DFT results

At the r2SCAN+U and HSE06 level, monoclinic BaMo2O3(PO4)(P2O7) (Cc) shows an elastic stiffness constant C11 of 90.5 GPa, an elastic stiffness constant C12 of 31.4 GPa, an elastic stiffness constant C13 of 34.9 GPa, an elastic stiffness constant C22 of 100 GPa, an elastic stiffness constant C23 of 27.1 GPa and an elastic stiffness constant C33 of 160 GPa.
According to r2SCAN with HSE06 band edges, a vacancy on the magnesium sublattice (V_{Mg}) in monoclinic Mg2HfO4 (C2/m) has a (-/2-) defect level above the top of the valence band of 1.97 eV and a (-/2-) defect level below the bottom of the conduction band of 3.52 eV.
According to r2SCAN+rVV10, orthorhombic K2MgS2 (Ibam) has a ΔH_f of -1.52 eV per atom.
According to DFT (r2SCAN), tetragonal GeO2 (I-42d) (at 600 kelvin) has a phonon frequency below which 50% of the heat is carried of 72 1/cm and a phonon frequency below which 90% of the heat is carried of 207 1/cm.
According to PET-MAD-S 1.6 (machine-learned potential), orthorhombic Hf5ZrGa2N2 (Amm2) has a ΔH_f of -1.12 eV per atom.
At the r2SCAN+rVV10 with HSE06 band edges level, the SmSF(001)/GaAs(110) heterojunction (remark: 4f levels left out) shows a band offset VBM(film) − VBM(substrate) of -2.17 eV and a band offset CBM(film) − CBM(substrate) of -1.44 eV.
According to DFT (r2SCAN), Co2Zr3B2N3 (I4/mmm) has a product of resistivity and electron mean free path along the least favourable axis of 27.5 ×10⁻¹⁶ Ω m².
According to hybrid DFT (HSE06), a fluorine–aluminum defect pair (F_{O}–Al_{Hf}) in HfZrO4 (Pc) (ordered arrangement of the alloy atoms) has a pairing energy ((Al_{Hf}–F_{O})^{+} from Al_{Hf}^{0} + F_{O}^{+}, positive if bound) of 0.21 eV, a pairing energy ((Al_{Hf}–F_{O})^{0} from Al_{Hf}^{-} + F_{O}^{+}, positive if bound) of 0.58 eV, a pairing energy ((Al_{Hf}–F_{O})^{-} from Al_{Hf}^{-} + F_{O}^{0}, positive if bound) of 0.44 eV and a pairing energy ((Al_{Hf}–F_{O})^{2-} from Al_{Hf}^{-} + F_{O}^{-}, positive if bound) of 0.33 eV.
At the DFT (r2SCAN) level, stannite Cu2MnSnS4 shows an abs(C_Q) for S of 18.9 MHz and a highest S NQR frequency of 9.47 MHz.
At the DFT (r2SCAN) level, PrBi2O4I (P4/mmm) (at 600 K) shows a frequency at which the normalised accumulated lattice thermal conductivity for 100 nm crystallites reaches 50% of 69 1/cm and a frequency at which the normalised accumulated lattice thermal conductivity for 100 nm crystallites reaches 90% of 302 1/cm.
According to DFT (r2SCAN), CrTiTaO6 (P312) has a max. atomic moment of 2.34 μ_B, a saturation magnetic polarisation J_s of 0.00 T and an energy advantage of parallel spin alignment over the best alternative arrangement of -3 meV per magnetic atom.
According to DFT (r2SCAN), tetragonal Nb3Ir2Pt (P4/mmm) has a real part ε_1 of the complex permittivity for 633 nm light of 3.3 and an absorptive part ε_2 of the complex permittivity for 633 nm light of 30.
According to DFT (r2SCAN), orthorhombic BiMg2IrO8 (Cmmm) has a reflectance at 450 nm of 22 %, a reflectance at 550 nm of 39 %, a reflectance at 633 nm of 41 % and a reflectance at 650 nm of 40 %.
At the AM05 level, triclinic CsSnGaF6 (P1) (-3.6% uniaxial strain parallel to [001]) shows an elastic strain energy of 1.861 meV per atom and a σ (uniaxial, tension positive) of -0.501 GPa.
At the r2SCAN+rVV10 level, I41md TaAs(001) on P41212 SiO2(001) (remark: this method failed a lab check: work of separation) shows a separation work of 1.28 J/m2.
At the DFT (r2SCAN) level, orthorhombic TiTa2Nb2B6 (Cmmm) shows a number of electrons in occupied 2p states per B atom of 2.5 and a boron 2p band centre (filled states only, Fermi level at zero) of -4.88 eV.
At the hybrid DFT (HSE06) level, vaterite-type YBO3 (C2/c) shows a computed E_g of 7.19 eV.
At the DFT (r2SCAN) level, monoclinic Cu2NiGeS4 (C2) shows a ΔE to next VB (same spin) of 0.05 eV.
At the DFT (r2SCAN) level, orthorhombic Sc3Fe2Si3 (Cmcm) shows a shortest Fe–Si distance of 2.29 Å and a shortest Sc–Si distance of 2.74 Å.
According to r2SCAN+D3(BJ), trigonal HfPt2S5Se (P3m1) has a ΔH_f of -0.91 eV per atom.
At the r2SCAN with HSE06 band edges level, aluminum on the tin site (Al_{Sn}) in orthorhombic Zn2SnO4 (Cmmm) (growth conditions giving the lowest defect formation energy) shows an energy of formation for net charge +1 with the electron chemical potential at the VBM of 2.40 eV, an energy of formation for net charge 0 with the electron chemical potential at the VBM of 1.81 eV and an energy of formation for net charge -1 with the electron chemical potential at the VBM of 2.93 eV.
According to DFT (r2SCAN), Ba2Pd3Ge5 (Ibam) has a ΔH_f of -0.62 eV per atom.
According to r2SCAN+rVV10, monoclinic RbBiCl4 (C2/c) has a computed E_g of 3.97 eV.
At the DFT (r2SCAN) level, tetragonal GdVO4 (P4/nbm) (at 600 kelvin) shows a lattice thermal conductivity along the a axis of 3.4 W/m·K, a κ_lat (b axis) of 3.4 W/m·K and a c-axis phonon thermal conductivity k_ph of 3.9 W/m·K.